Simulation summary

1. Cl12 Cs4 K1 Pu3 (#229): r2SCAN+rVV10 total spin moment per formula unit 17.0 μB
2. Co1 Cs1 F6 Ga1 (#74): PBE+U total magnetic moment 0.00 μB per formula unit
3. NiInRh2O6 (R3): r2SCAN meta-GGA net magnetic moment 1.0 μB/formula unit
4. CuZnS2O8 (C2/m): HISS (remark: other calculations of this phase find no net moment) magnetic moment per formula unit 1.00 μB
5. La1 Pd1 Tl1 (#189): r2SCAN meta-GGA net moment 0.00 μB per formula unit
6. BaRhAsH (P4/nmm): r2SCAN meta-GGA (remark: the magnetic order is undecided) net magnetic moment 0.38 μB/formula unit
7. Ta3Rh (Pm-3n): r2SCAN meta-GGA total magnetic moment 0.00 μB/formula unit
8. CoNi3 (P63/mmc): DFT (PBEsol) net moment 3.70 μB/formula unit
9. TiH (Fm-3m): r2SCAN+rVV10 magnetic moment 0.00 μB/formula unit
10. Cr1 Fe1 Ge1 (#123): r2SCAN meta-GGA total spin moment per formula unit 0.13 μB
11. AgP2VS6 (P2/c): optB88-vdW (remark: not the ground state) total spin moment per formula unit 2.00 μB
12. Mn4Zn3GaSi4 (Amm2): HSE06 hybrid DFT (remark: another spin order may be lower) total spin moment 14.50 μB/formula unit
13. Zr8Si (I4/mmm): r2SCAN meta-GGA magnetic moment 0.00 μB/formula unit
14. F3 O30 Sb23 (#8): r2SCAN+rVV10 net magnetic moment 0.00 μB per formula unit
15. Al1 In5 Nb1 (#6): r2SCAN meta-GGA net magnetic moment 0.00 μB per formula unit
16. α-PbO2-type manganese(II) fluoride: r2SCAN+U net moment 0.00 μB/formula unit